Simulation summary

Compound & Space group & Theory & Remark & Result \\
\hline
BaMn$_2$GeAs & I4mm, #107 & r²SCAN & - & unit cell volume (10 atoms) 227.9 Å³ \\
Zr$_2$NbC$_3$ & P6$_3$/mmc, #194 & r²SCAN & - & unit cell volume (12 atoms) 148.6 Å³ \\
LaY$_2$Cu$_3$O$_6$ & C2/m, #12 & MACE-MPA-0+D3(BJ) (machine-learned potential) & - & unit cell volume 392.7 Å³; number of atoms in the cell 24 \\
Mg$_3$Sb$_2$ & P$\bar{3}$m1, #164 & MACE-MPA-0 (machine-learned potential) & - & unit cell volume 134.8 Å³; number of atoms in the cell 5 \\
YPt$_4$Ga & Cmcm, #63 & r²SCAN & - & unit cell volume (24 atoms) 412.6 Å³ \\
FeNi & P3m1, #156 & PET-OMat-S (machine-learned potential) & - & unit cell volume (6 atoms) 67.38 Å³; volume per atom 11.23 Å³ \\
ullmannite-type IrBiSe & - & r²SCAN & - & unit cell volume 255.4 Å³; number of atoms in the cell 12 \\
La3Ni2Au & P4/mmm & HSE06 & - & unit cell volume 142.5 Å³; number of formula units Z 1; volume per atom 23.75 Å³ \\
Cu & R$\bar{3}$m, #166 & PBEsol & - & unit cell volume (hexagonal axes, 9 atoms) 102.2 Å³ \\
Na$_2$LiUO$_4$ & I4/mmm, #139 & r²SCAN & - & unit cell volume 207.4 Å³; number of formula units Z 2; volume per atom 12.96 Å³ \\
Mg$_4$PtZn$_2$ & R$\bar{3}$m, #166 & r²SCAN & - & unit cell volume (hexagonal axes) 383.2 Å³; number of formula units Z 3; volume per atom 18.25 Å³ \\
ZnSnN2 & Ima2 & LDA & - & unit cell volume (16 atoms) 262.2 Å³ \\
Ca$_2$Rh$_3$In & R$\bar{3}$m, #166 & rVV10 & - & unit cell volume (hexagonal axes, 18 atoms) 359.1 Å³; volume per atom 19.95 Å³ \\
TlCl & Pm$\bar{3}$m, #221 & r2SCAN+rVV10 & - & unit cell volume (Z = 1) 54.60 Å³ \\
LaZrBi & P4/nmm, #129 & PET-MAD-S 1.6 (machine-learned potential) & - & unit cell volume 175.5 Å³; number of formula units Z 2 \\
Zr$_6$Ta$_3$Mo$_2$C$_9$ & C2/m, #12 & r²SCAN & - & unit cell volume (Z = 2) 519.2 Å³; volume per atom 12.98 Å³ \\
ordered Mg$_{0.5}$Cd$_{0.5}$Se & R3m, #160 & PET-OMAD-S (machine-learned potential) & - & unit cell volume (hexagonal axes) 651.9 Å³; number of atoms in the cell 24 \\
MnSiO$_3$ clinopyroxene & - & PBEsol & - & unit cell volume 462.4 Å³; number of formula units Z 8 \\
ZrTi$_3$N$_2$ & Amm2, #38 & PBEsol & - & unit cell volume 155.4 Å³; number of formula units Z 2 \\
Ti$_3$CO$_3$ & P2$_1$/m, #11 & r²SCAN & - & unit cell volume 149.0 Å³; number of atoms in the cell 14 \\
BaScSi & P4/nmm, #129 & r²SCAN & - & unit cell volume 176.0 Å³; number of atoms in the cell 6; volume per atom 29.33 Å³ \\
Nb$_4$SnB$_3$ & P6$_3$/mmc, #194 & r²SCAN & - & unit cell volume 229.1 Å³; number of formula units Z 2 \\
Al$_8$As$_3$PSb$_4$ & R$\bar{3}$m, #166 & PET-MAD-S 1.6 (machine-learned potential) & - & unit cell volume (hexagonal axes, 48 atoms) 987.4 Å³; volume per atom 20.57 Å³ \\
Sc$_2$GaN$_3$ & I4/mmm, #139 & PBEsol & - & unit cell volume (12 atoms) 128.6 Å³; volume per atom 10.71 Å³ \\
Y$_6$Zn$_2$S$_3$ & C2/m, #12 & r²SCAN & - & unit cell volume 534.4 Å³; number of atoms in the cell 22 \\
Sn$_4$Ta$_4$C$_5$Ge$_3$ & P3m1, #156 & rev-vdW-DF2 & - & unit cell volume 294.7 Å³; number of formula units Z 1; volume per atom 18.42 Å³ \\
Ca$_2$Y$_2$Au$_3$ & R$\bar{3}$m, #166 & r²SCAN & - & unit cell volume (hexagonal axes, Z = 3) 550.0 Å³ \\
Zr$_3$P & Pnma, #62 & r²SCAN & - & unit cell volume (Z = 4) 318.9 Å³; volume per atom 19.93 Å³ \\
AlNO$_4$ & P3$_1$21, #152 & MACE-MPA-0 (machine-learned potential) & - & unit cell volume (Z = 3) 184.9 Å³; volume per atom 10.27 Å³ \\
AgHfVO$_5$ & C2/c, #15 & r²SCAN & doubtful: it relaxed to a cell whose proportions differ from the given one's by over 8% & unit cell volume 456.0 Å³; number of atoms in the cell 32 \\
Tl$_{16}$La$_{16}$PdTi$_{15}$O$_{64}$ & P4mm, #99 & r2SCAN+U+rVV10 & - & unit cell volume 1668 Å³; number of formula units Z 1; volume per atom 14.89 Å³ \\
Hf$_2$TaSe$_6$ & R$\bar{3}$, #148 & SCAN+rVV10 & - & unit cell volume (hexagonal axes, Z = 3) 644.6 Å³; volume per atom 23.87 Å³ \\